Calculated properties

compound & space group & functional & remark & result \\
\hline
YbSi & Cmcm & r²SCAN & - & unit cell volume (8 atoms) 183.2 Å³; volume per atom 22.89 Å³ \\
tantalum copper germanide (TaCuGe₂) & P4/nmm & r²SCAN+SOC & - & unit cell volume (8 atoms) 120.4 Å³ \\
titanium tin oxide (TiSnO₄) & P6₃mc & MACE-MPA-0+D3(BJ) (machine-learned potential) & - & unit cell volume 326.9 Å³; number of formula units Z 2 \\
BaCa(SO₄)₂ & P321 & r²SCAN & - & unit cell volume 188.9 Å³; number of formula units Z 1 \\
yttrium copper germanide (Y₂CuGe₄) & Amm2 & r²SCAN+rVV10 & - & unit cell volume (14 atoms) 271.3 Å³ \\
rhombohedral Al₄C₃ & - & PET-OMAD-S (machine-learned potential) & - & unit cell volume (hexagonal axes) 241.2 Å³; number of formula units Z 3 \\
cadmium zinc sulfide (Cd₃Zn₂S₅) & C2 & r²SCAN & - & unit cell volume 457.0 Å³; number of formula units Z 2 \\
AgCuHgSnS₄ & I-4 & r²SCAN & - & unit cell volume (16 atoms) 366.8 Å³ \\
W2CSi & Pmc21 & PET-MAD-S 1.6 (machine-learned potential) & - & unit cell volume (Z = 2) 100.9 Å³ \\
Mg₅Pt₃ intermetallic & Cmmm & HISS & doubtful: it relaxed to a cell whose proportions differ from the given one's by over 8% & unit cell volume 264.5 Å³; number of atoms in the cell 16 \\
LiInTe2 & P4/mmm & PBEsol & - & unit cell volume (Z = 1) 104.9 Å³ \\
ZrPdGe & Pnma & r²SCAN & - & unit cell volume (Z = 4) 205.6 Å³ \\
indium gallium scandium nitride (In₂GaScN₄) & I-4 & r²SCAN+D3(BJ) & - & unit cell volume 224.2 Å³; number of formula units Z 2; volume per atom 14.02 Å³ \\
D023 Pd₃Tl & - & r²SCAN & - & unit cell volume (16 atoms) 264.5 Å³; volume per atom 16.53 Å³ \\
SnSiO₄ & P2₁ & MACE-MPA-0 (machine-learned potential) & doubtful: it relaxed to a cell whose proportions differ from the given one's by over 8% & unit cell volume 215.2 Å³; number of formula units Z 2 \\
Pb(PF₆)₂ & P-4m2 & r²SCAN+rVV10 & - & unit cell volume 209.8 Å³; number of atoms in the cell 15; volume per atom 13.99 Å³ \\
In₅AlAs₂Sb₄ & Pm & PET-OMAD-S (machine-learned potential) & - & unit cell volume 377.1 Å³; number of atoms in the cell 12 \\
OsSiSe & P21/c & r²SCAN & - & unit cell volume (Z = 4) 199.9 Å³ \\
lithium yttrium arsenide (Li₄YAs₂) & R-3m & r²SCAN & - & unit cell volume (hexagonal axes) 355.5 Å³; number of formula units Z 3; volume per atom 16.93 Å³ \\
calcium magnesium nitride (CaMg₂N₂) & P-3m1 & r²SCAN & - & unit cell volume 65.36 Å³; number of formula units Z 1 \\
rubidium barium antimonide (RbBaSb) & P6₃/mmc & HSE06 & - & unit cell volume 243.6 Å³; number of formula units Z 2; volume per atom 40.59 Å³ \\
lanthanum nickel selenide (La₂Ni₂Se₅) & C2 & r²SCAN+rVV10 & - & unit cell volume (108 atoms) 2352 Å³; volume per atom 21.78 Å³ \\
barium copper phosphide (BaCu₅P₃) & Cmcm & r²SCAN & - & unit cell volume 563.0 Å³; number of atoms in the cell 36; volume per atom 15.64 Å³ \\
MnFe3 & C2/m & LDA & doubtful & unit cell volume 77.86 Å³; number of atoms in the cell 8 \\